* AgCu2Sn (F-43m, #216): DFT-PBE unit cell volume 263.0 Å³, number of atoms in the cell 16, volume per atom 16.44 Å³
* Zr2NiS4 (Cm, #8): TPSSh unit cell volume 269.1 Å³, number of atoms in the cell 14
* tetragonal CaTiO3 (I4/mcm): PET-MAD-S 1.6 (machine-learned potential) unit cell volume (Z = 4) 223.4 Å³
* Mn7O8 (Fm-3m): r²SCAN+rVV10 unit cell volume (Z = 4) 660.0 Å³
* TiNiAl (P6_3/mmc, #194): DFT-HSE06 unit cell volume (6 atoms) 81.47 Å³, volume per atom 13.58 Å³
* CoNiAl2 (I4/mmm): DFT-PBEsol unit cell volume (Z = 4) 184.4 Å³, volume per atom 11.53 Å³
* Al2B4N5Sb (R3, #146): N12 unit cell volume (hexagonal axes) 342.6 Å³, number of atoms in the cell 36, volume per atom 9.516 Å³
* Ba5W4O15 (R-3m): r²SCAN+rVV10 unit cell volume (hexagonal axes) 1027 Å³, number of formula units Z 3
* ZnHgTi2O6 (R3): vdW-DF3-opt2 unit cell volume (hexagonal axes) 340.0 Å³, number of atoms in the cell 30
* Ba2ScNbO6 (P4/mmm, #123): DFT-PBEsol unit cell volume (10 atoms) 139.0 Å³
* SrYZn2Ga2 (P-3m1): DFT-PBEsol unit cell volume 130.0 Å³, number of formula units Z 1, volume per atom 21.67 Å³
* InAl2NAs2 (P1, #1): DFT-PBEsol unit cell volume 115.4 Å³, number of atoms in the cell 6